We ran r²SCAN on Ho$_{2}$Pd$_{6}$Be (Fm$\bar{3}$m) (remark: 4f moments left out) and found that its total magnetic moment per formula unit is 0.00 μB.